With r2SCAN+U+rVV10, we obtain for Fe₅I₈Te₂ (No. 8) a volume of the conventional unit cell (30 atoms) of 996.3 Å³. With r2SCAN+U+rVV10, we obtain for AgCFeO₆Se (No. 146) a volume of the conventional unit cell (hexagonal axes) of 351.0 Å³ and a number of atoms in the cell of 30. With r2SCAN+D3(BJ)-ATM, we obtain for AsC₂V₄Zn (No. 187) a volume of the conventional unit cell of 93.73 Å³ and a number of atoms in the cell of 8. With PET-MAD-S 1.6 (machine-learned potential), we obtain for HfP₂S₆ (No. 43) a volume of the conventional unit cell of 1980 Å³ and a number of formula units Z of 8. With r2SCAN, we obtain for TiNb5 (Cmmm) a volume of the conventional unit cell of 214.2 Å³ and a number of formula units Z of 2. With PBEsol, we obtain for As₄Ga₅P₂Sb (No. 146) a volume of the conventional unit cell (hexagonal axes) of 829.6 Å³ and a number of atoms in the cell of 36. Calculations on HfSSe (No. 11) with r2SCAN+rVV10 yield a volume of the conventional unit cell (Z = 2) of 143.4 Å³. Calculations on Ca4SiN4 (P21/c) with r2SCAN yield a volume of the conventional unit cell of 534.6 Å³, a number of atoms in the cell of 36 and a volume per atom of 14.85 Å³. Calculations on SSeZr (No. 156) with HSE06+D3 yield a volume of the conventional unit cell (Z = 1) of 67.77 Å³. With PBE, we obtain for karelianite (O₃V₂) a volume of the conventional unit cell (hexagonal axes) of 293.1 Å³ and a number of formula units Z of 6. With PBEsol, we obtain for La3Cu2Ga4 (C2/m) a volume of the conventional unit cell (18 atoms) of 385.5 Å³. With r2SCAN, we obtain for LaYb3Pd4 (Im-3m) a volume of the conventional unit cell of 348.6 Å³ and a number of atoms in the cell of 16. Calculations on ZrPt4Hg4 (I4/mmm) with MACE-MPA-0 (machine-learned potential) yield a volume of the conventional unit cell (18 atoms) of 331.8 Å³ and a volume per atom of 18.43 Å³. With r2SCAN, we obtain for CoOsP₇Si (No. 7) a volume of the conventional unit cell of 302.4 Å³ and a number of atoms in the cell of 20. Calculations on ScIrGa2 (P21/m) with r2SCAN yield a volume of the conventional unit cell (8 atoms) of 133.7 Å³. With LDA, we obtain for BeSe₂Zn (No. 115) a volume of the conventional unit cell of 76.08 Å³ and a number of formula units Z of 1.